[DFT (r2SCAN)] TiSi2C3 (11-20) [P3m1, trigonal], 9.4 Å thick film: surface ionization potential (IP) = 4.75 eV